Calculated properties

Calculations on CaIrF6 [R-3, #148] with r2SCAN meta-GGA yield an effective mass of electrons of 14.00 m₀. Calculations on BeZn3S2Se2 [Cmm2, #35] with r2SCAN meta-GGA yield an E_form of -0.94 eV/atom.